Calculated properties

compound, space group, theory, remark, result
ThCuPO, "P4/nmm, no. 129", MACE-MPA-0 (machine-learned potential), -, volume of the conventional unit cell 126.0 Å³; number of atoms in the cell 8
TlRuO3, "P-31m, no. 162", r2SCAN, -, cell volume V 222.3 Å³; number of atoms in the cell 10
Ni2Si (dinickel silicide), "Pnma, no. 62", PBEsol, -, volume of the conventional unit cell 127.3 Å³; number of atoms in the cell 12
Au2HgGeS2Te2, "Fmm2, no. 42", MACE-MPA-0 (machine-learned potential), -, conventional cell volume (Z = 4) 907.7 Å³
Co5Al3, "Im-3m, no. 229", LDA, doubtful, volume of the conventional unit cell 171.1 Å³; number of atoms in the cell 16
SrPbS2O8, "P-3m1, no. 164", HSE06, -, unit-cell volume (Z = 1) 195.0 Å³
Li3P7 (trilithium heptaphosphide), "P63, no. 173", r2SCAN, -, unit cell volume 470.2 Å³; number of formula units Z 2; volume per atom 23.51 Å³
ScPt2Ga, "I-4m2, no. 119", BEEF-vdW, -, unit-cell volume (8 atoms) 132.6 Å³
filled skutterudite PrFe4P12, -, vdW-DF-cx, -, volume of the unit cell 468.9 Å³; number of formula units Z 2
SnSi5N8, "R-3m, no. 166", GFN1-xTB (tight binding), -, cell volume V (hexagonal axes) 389.6 Å³; number of formula units Z 3
In3AlP2Sb2, "Amm2, no. 38", r2SCAN, -, unit cell volume 459.6 Å³; number of formula units Z 2; volume per atom 28.73 Å³
WS3 (tungsten trisulphide), "P4/ncc, no. 130", PBEsol, -, conventional cell volume (16 atoms) 384.8 Å³
SrMgAg2Si2, "P-3m1, no. 164", PET-OMat-S (machine-learned potential), -, conventional cell volume (Z = 1) 126.8 Å³; volume per atom 21.13 Å³
NaSrZnBi, "F-43m, no. 216", HSE06, -, volume of the conventional unit cell (16 atoms) 479.9 Å³
MoTe2 (molybdenum(IV) telluride), "P-3m1, no. 164", vdW-DF-cx, -, unit-cell volume 221.2 Å³; number of formula units Z 3
La6Ga2BC, Cm, r2SCAN, -, unit-cell volume (Z = 2) 547.8 Å³